Simulation summary

[a dielectric-dependent hybrid + SOC] KTa0.75Nb0.25O3/CaZrO3 on KTa0.75Nb0.25O3(001) (remark: this method failed a lab check: barrier for electrons): electron barrier from the first layer into the second = 2.434 eV
[r2SCAN] orthorhombic FeCoSi (Pnma): largest atomic moment = 2.60 μB, magnetisation = 1.20 T, size of the spin polarisation at Fermi level = 46 %, lead of parallel spins over the best other order = 41 meV per magnetic atom
[r2SCAN+rVV10] trigonal Tl2MgTe2 (P-3m1): net moment = 0.00 μB per atom
[r2SCAN] orthorhombic Cu5AlSi2 (Pbam): mean Bader basin volume (Cu) = 12.0 Å³, mean Bader basin volume (Al) = 6.3 Å³, mean Bader basin volume (Si) = 15.5 Å³
[r2SCAN+rVV10] triclinic ReCO4N3H6 (P-1): electrons per atom (filled shells, Re 5d) = 3.9, band centre from the valence band top (filled shells, Re 5d) = -4.58 eV, electrons per atom (filled shells, C 2p) = 1.8, band centre from the valence band top (filled shells, C 2p) = -5.91 eV, electrons per atom (filled shells, O 2p) = 4.7, band centre from the valence band top (filled shells, O 2p) = -2.44 eV
[LDA] FeIr6Al (P4/mmm), spins 120° spiral: density of states within about 0.4 eV of the Fermi level = 0.920 states/eV per atom, largest spin moment on one atom = 1.916 μB
[r2SCAN] hexagonal PrNi4B (P6/mmm), (10-11) surface, terminated by Pr over Ni: work function = 2.85 eV
[r2SCAN+U] monoclinic Ni2Ge3O8 (C2/m): shear modulus = 80.1 GPa, Young's modulus = 207 GPa, Poisson ratio = 0.29, density = 5.79 g/cm³, hydrostatic bulk modulus = 158 GPa, universal anisotropy index = 1.3
[r2SCAN] cubic Mg3NF3 (Pm-3m): bulk modulus = 120 GPa
[r2SCAN+rVV10] C6H11BrN2O (P-1): elastic constant (C24) = 0.0 GPa, elastic constant (C25) = -2.5 GPa, elastic constant (C26) = 4.4 GPa, elastic constant (C34) = 2.7 GPa, elastic constant (C35) = -4.1 GPa, elastic constant (C36) = 0.8 GPa
[r2SCAN+rVV10] C13H8N4S4 (C2/c): energy above hull = 343 meV/atom, cohesive energy = 5.00 eV/atom, density = 1.66 g/cm³
[HSE06] monoclinic CaReN3 (C2/c): calculated band gap = 2.84 eV
[r2SCAN] K3TmV2O8 (P-3m1): electron Frohlich coupling = 6.60, hole Frohlich coupling = 9.49, mean longitudinal polar phonon = 37 meV
[r2SCAN+rVV10 shifted to the HSE06 gap] rhombohedral Ge2O3 (R-3): refractive index at long wavelengths = 1.99, electronic permittivity = 3.95, refractive index at 589 nm = 2.04, birefringence at long wavelengths = 0.070, birefringence at 589 nm = 0.077, Abbe number = 24
[r2SCAN] α-V5As3: bulk modulus = 116 GPa
[r2SCAN] monoclinic Cs2Ac2SeS3 (Pm), ε_[100] = -0.8%, uniaxial: lowest optical phonon at the zone centre (negative if imaginary) = 41.16 cm⁻¹, mean electronic relative permittivity = 4.206, long-wavelength refractive index (mean over directions) = 2.051
[r2SCAN with the coupling to phonons] hexagonal Y2Ni12P7 (P-6): Sommerfeld coefficient γ in r2SCAN = 34.10 mJ/(mol K²)
[r2SCAN] Sc2FeRu4RhB2 (P4/mbm): field gradient Vzz (B) = 0.46 ×10²¹ V/m², field gradient's asymmetry (B) = 0.27, quadrupole coupling size (B) = 0.450 MHz, highest NQR line (B) = 0.227 MHz
[HSE06] tetragonal Sc4TiCd5 (P4/mmm), (110) biaxial strain, ε = -0.5%: calculated band gap = 0.00 eV
[r2SCAN] monoclinic La2Ni4CuB4 (C2/m): elastic constant (C11) = 282 GPa, elastic constant (C12) = 107 GPa, elastic constant (C13) = 76.8 GPa, elastic constant (C22) = 204 GPa, elastic constant (C23) = 92.8 GPa, elastic constant (C33) = 221 GPa
[r2SCAN+rVV10] monoclinic CaCuVTe3 (P21/m): volume = 25.1 Å³ per atom
[r2SCAN] α-ZnP2O6, (100) surface, terminated by 2 O over P and O: surface energy = 0.97 J/m²
[r2SCAN] MnRuIr6 (P-6m2): log moment slope with log volume = 1.01, hydrostatic bulk modulus = 325 GPa
[HSE06] monoclinic TlCuScBr6 (C2): sizes of the largest moments within atomic spheres (Cu) = 0.59 μB